formula	space group	case	theory	remark	result
GaSbO4	P21/c	at 300 K	DFT-r2SCAN	-	κL along a 19 W/(m·K); κ_lat (b axis) 17 W/(m·K); c-axis lattice thermal conductivity 21 W/(m·K)
ordered MgTe0.25Se0.75	R3m, no. 160	at 300 K	r2SCAN+rVV10	-	lattice thermal conductivity κL 12 W/(m·K); κL (isotopically pure) 13 W/(m·K); phonon thermal conductivity κph in grains of size 100 nm 6.3 W/(m·K); lattice thermal diffusivity αL 8.5 mm²/s; constant-volume heat capacity 1.38 MJ/(m³ K); specific-heat-weighted anharmonic phonon linewidth in percent of frequency 0.77
Ag2BeSiSe4	I-4, no. 82	at 300 K	DFT-r2SCAN	-	lattice thermal conductivity κL 0.81 W/(m·K); κL (isotopically pure) 0.82 W/(m·K); phonon thermal conductivity κph in grains of size 100 nm 0.70 W/(m·K); lattice thermal diffusivity αL 0.48 mm²/s; constant-volume heat capacity 1.68 MJ/(m³ K); specific-heat-weighted anharmonic phonon linewidth in percent of frequency 4.7
ordered Ba0.8Ca0.2Se	R-3m, no. 166	at 600 K	r2SCAN+rVV10	-	κL along a 1.9 W/(m·K); κ_lat (b axis) 1.9 W/(m·K); c-axis lattice thermal conductivity 1.7 W/(m·K)
Th3Bi4	I-43d, no. 220	at 300 K	r2SCAN+rVV10	-	lattice thermal conductivity κL 2.4 W/(m·K); κL (isotopically pure) 2.4 W/(m·K); phonon thermal conductivity κph in grains of size 100 nm 1.8 W/(m·K); lattice thermal diffusivity αL 1.9 mm²/s; constant-volume heat capacity 1.28 MJ/(m³ K); specific-heat-weighted anharmonic phonon linewidth in percent of frequency 0.78
stannite CZSiS	-	at 300 K	DFT-r2SCAN	-	κL along a 8.0 W/(m·K); κ_lat (b axis) 8.0 W/(m·K); c-axis lattice thermal conductivity 7.0 W/(m·K)
barium tellurate	P21/c, no. 14	at 300 K	DFT-r2SCAN	-	κL along a 1.9 W/(m·K); κ_lat (b axis) 2.7 W/(m·K); c-axis lattice thermal conductivity 1.4 W/(m·K)
Mg30ZnFeO32	P4/mmm, no. 123	at 300 K	r2SCAN+U	-	κL along a 25 W/(m·K); κ_lat (b axis) 25 W/(m·K); c-axis lattice thermal conductivity 27 W/(m·K)
ordered CaTe0.5Se0.5	R-3m, no. 166	at 600 K	r2SCAN+rVV10	-	lattice thermal conductivity κL 3.2 W/(m·K); κL (isotopically pure) 3.3 W/(m·K); phonon thermal conductivity κph in grains of size 100 nm 2.4 W/(m·K); lattice thermal diffusivity αL 2.3 mm²/s; constant-volume heat capacity 1.42 MJ/(m³ K); specific-heat-weighted anharmonic phonon linewidth in percent of frequency 3.0
SrB2C2	I4/mcm	at 600 K	DFT-r2SCAN	-	κL along a 25 W/(m·K); κ_lat (b axis) 25 W/(m·K); c-axis lattice thermal conductivity 6.5 W/(m·K)
Sr2Bi2Se5	P-3m1	at 300 K	r2SCAN+rVV10	-	lattice thermal conductivity κL 2.0 W/(m·K); κL (isotopically pure) 2.0 W/(m·K); phonon thermal conductivity κph in grains of size 100 nm 1.5 W/(m·K); lattice thermal diffusivity αL 1.4 mm²/s; constant-volume heat capacity 1.36 MJ/(m³ K); specific-heat-weighted anharmonic phonon linewidth in percent of frequency 2.3
Ba2MgSbAs	Cmc21	at 600 K	r2SCAN+rVV10	-	κL along a 0.89 W/(m·K); κ_lat (b axis) 0.49 W/(m·K); c-axis lattice thermal conductivity 0.75 W/(m·K)
ordered TiGe0.25Si0.75	P21/m, no. 11	at 600 K	DFT-r2SCAN	metallic, and in good metals electrons carry most of the heat; by r2SCAN, their part is 29 W/(m K) at 300 K; the lattice part leaves out scattering by electrons, so may be too high	κL along a 9.1 W/(m·K); κ_lat (b axis) 9.4 W/(m·K); c-axis lattice thermal conductivity 7.0 W/(m·K)
Li2GeO3	Cmc21	at 300 K	DFT-r2SCAN	-	κL along a 9.9 W/(m·K); κ_lat (b axis) 12 W/(m·K); c-axis lattice thermal conductivity 17 W/(m·K)
scheelite-type neodymium orthoarsenate	-	at 300 K	DFT-r2SCAN	-	lattice thermal conductivity κL 8.6 W/(m·K); κL (isotopically pure) 8.7 W/(m·K); phonon thermal conductivity κph in grains of size 100 nm 5.5 W/(m·K); lattice thermal diffusivity αL 3.6 mm²/s; constant-volume heat capacity 2.41 MJ/(m³ K); specific-heat-weighted anharmonic phonon linewidth in percent of frequency 1.2
Mn3PtS8	R-3m, no. 166	at 600 K	r2SCAN+rVV10	-	κL along a 16 W/(m·K); κ_lat (b axis) 16 W/(m·K); c-axis lattice thermal conductivity 1.5 W/(m·K)
TiSn9O20	C2/m	at 300 K	DFT-r2SCAN	-	κL along a 26 W/(m·K); κ_lat (b axis) 23 W/(m·K); c-axis lattice thermal conductivity 22 W/(m·K)
aluminium tetraoxycarbide	Cmc21, no. 36	at 300 K	DFT-r2SCAN	-	lattice thermal conductivity κL 48 W/(m·K); κL (isotopically pure) 48 W/(m·K); phonon thermal conductivity κph in grains of size 100 nm 18 W/(m·K); lattice thermal diffusivity αL 23 mm²/s; constant-volume heat capacity 2.12 MJ/(m³ K); specific-heat-weighted anharmonic phonon linewidth in percent of frequency 0.39
potassium nickel(IV) periodate	P312, no. 149	at 300 K	DFT-r2SCAN	-	κL along a 13 W/(m·K); κ_lat (b axis) 13 W/(m·K); c-axis lattice thermal conductivity 1.6 W/(m·K)
copper metagermanate	R-3, no. 148	at 600 K	DFT-r2SCAN	-	κL along a 1.6 W/(m·K); κ_lat (b axis) 1.6 W/(m·K); c-axis lattice thermal conductivity 2.0 W/(m·K)
Cu3NbTe2Se2	Cmm2	at 600 K	r2SCAN+rVV10	-	κL along a 2.6 W/(m·K); κ_lat (b axis) 2.5 W/(m·K); c-axis lattice thermal conductivity 2.4 W/(m·K)
Mg2C	Fm-3m	at 600 K	DFT-r2SCAN	-	lattice thermal conductivity κL 14 W/(m·K); κL (isotopically pure) 15 W/(m·K); phonon thermal conductivity κph in grains of size 100 nm 12 W/(m·K); lattice thermal diffusivity αL 4.9 mm²/s; constant-volume heat capacity 2.93 MJ/(m³ K); specific-heat-weighted anharmonic phonon linewidth in percent of frequency 6.2
Cu2ZnSiTeS3	Cm, no. 8	at 300 K	DFT-r2SCAN	-	κL along a 6.5 W/(m·K); κ_lat (b axis) 5.1 W/(m·K); c-axis lattice thermal conductivity 5.8 W/(m·K)
LiUO2(BO3)	P21/c, no. 14	at 600 K	DFT-r2SCAN	-	κL along a 1.1 W/(m·K); κ_lat (b axis) 1.6 W/(m·K); c-axis lattice thermal conductivity 2.3 W/(m·K)